[r2SCAN+rVV10] trigonal BeGeN2 [P3m1, No. 156]: net moment per formula unit = 0.00 μB